Computed values

According to r²SCAN+rVV10, Ag7Ga5 (C2/m) has a unit-cell volume (Z = 2) of 399.6 Å³ and a volume per atom of 16.65 Å³.
According to SOGGA, Pt2AgSe3 (P-3m1) has a unit cell volume of 234.5 Å³, a number of formula units Z of 2 and a volume per atom of 19.54 Å³.
According to DFT-r2SCAN, In3Al2AsN2P2 (Cm) has a cell volume V (Z = 2) of 384.5 Å³.
According to DFT-PBEsol, CsLuSTe (R3m) has a volume of the unit cell (hexagonal axes, Z = 3) of 375.0 Å³ and a volume per atom of 31.25 Å³.
According to DFT-r2SCAN, ScAsS (P4/nmm) has a unit-cell volume of 109.1 Å³, a number of formula units Z of 2 and a volume per atom of 18.18 Å³.
At the PET-OMAD-S (machine-learned potential) level, ZrTi3Si3Ge (Pm) shows a volume of the unit cell of 124.0 Å³ and a number of atoms in the cell of 8.
According to DFT-r2SCAN, LiLa2HfS5 (Cmc21) has a unit-cell volume (36 atoms) of 767.9 Å³.
According to MACE-MPA-0 (machine-learned potential), SrYZnTaO6 (F-43m) has a cell volume V (Z = 4) of 513.4 Å³ and a volume per atom of 12.84 Å³.
According to PET-OMAD-S (machine-learned potential), rock-salt TaC (Fm-3m) has a volume of the unit cell (8 atoms) of 87.53 Å³ and a volume per atom of 10.94 Å³.
At the rVV10 level, HfPtSe2Te2 (P3m1) shows a volume of the conventional unit cell of 161.0 Å³ and a number of atoms in the cell of 6.
According to DFT-PBEsol, MnFe2Pt (I4/mmm) (remark: not the ground state) has a unit-cell volume of 102.2 Å³ and a number of formula units Z of 2.
At the DFT-r2SCAN level, Ag3Mg2TaO6 (P6322) shows a volume of the conventional unit cell of 308.6 Å³ and a number of formula units Z of 2.
At the TM level, UIr3 (Pm-3m) shows a cell volume (4 atoms) of 64.13 Å³ and a volume per atom of 16.03 Å³.
According to PET-OMat-S (machine-learned potential), Ni2AuCu (Cmmm) has a conventional cell volume (Z = 2) of 103.0 Å³.
According to DFT (LDA), rock-salt ZrN has a cell volume V (Z = 4) of 91.74 Å³.
According to DFT-PBEsol, TaNbC2 (P-6m2) has a cell volume V of 45.26 Å³ and a number of atoms in the cell of 4.